{"compound": "triclinic C12H17N3O3", "space_group": "P-1", "method": "r²SCAN+rVV10", "hole effective mass at 11 degrees from the crystallographic a direction [m₀]": 12, "hole effective mass at 9° from the b axis [m₀]": 39}